Calculated properties

| formula | space group | theory | result |
|---|---|---|---|
| SnReSe4 | No. 10 | rev-vdW-DF2 | unit cell volume 139.2 Å³; number of atoms in the cell 6; volume per atom 23.21 Å³ |
| BaPb3Te4 | No. 65 | r2SCAN+rVV10 | conventional cell volume (16 atoms) 583.4 Å³ |
| SrSi2 | P-3m1 | r²SCAN | unit cell volume 70.32 Å³; number of formula units Z 1 |
| InB3As4 | No. 115 | HSE06 | unit-cell volume (8 atoms) 133.0 Å³ |
| MoCu2Al | No. 10 | EAM (force field) | unit cell volume 59.25 Å³; number of atoms in the cell 4; volume per atom 14.81 Å³ |
| ScInO | No. 166 | HSE06 | unit cell volume (hexagonal axes, Z = 6) 317.5 Å³ |
| Sr3NiZn2Sb4 | No. 2 | r²SCAN | volume of the conventional unit cell (80 atoms) 2276 Å³ |
| perovskite Ti3AlC | - | r²SCAN | volume of the conventional unit cell (Z = 1) 72.35 Å³ |
| NaRhF6 | No. 225 | r²SCAN | conventional cell volume 561.5 Å³; number of formula units Z 4 |
| LiPrTiO4 | P4/nmm | r²SCAN | volume of the unit cell (14 atoms) 169.1 Å³ |
| AuSn4Sb2 | C2/m | r2SCAN+rVV10 | conventional cell volume (14 atoms) 401.0 Å³ |
| As3AlN3Sb | Cm | PBEsol | conventional cell volume (16 atoms) 259.0 Å³; volume per atom 16.19 Å³ |
| IrIn6O12 | No. 148 | r²SCAN | cell volume V (hexagonal axes) 703.0 Å³; number of atoms in the cell 57 |
| Ba2HfZrO6 | No. 225 | HSE06 | unit cell volume 586.0 Å³; number of formula units Z 4 |
| ZnNi2F6 | No. 136 | r²SCAN | cell volume V (18 atoms) 201.6 Å³ |
| HfTi2Ge | No. 63 | r2SCAN+rVV10 | cell volume V (16 atoms) 280.2 Å³ |